| Crystal | Symmetry | Theory | Refractive index at 589 nm including excitonic effects |
|---|---|---|---|
| Sr2In2O5 | C2/m | HSE06+BSE | 2.170 |
| CoCaAgH6 | F-43m | G0W0+BSE | 2.319 |
| Mg2SnGeO6 | R3 | HSE06+BSE | 1.959 |
| Tl2AgRhH6 | P-3m1 | G0W0+BSE | 2.812 |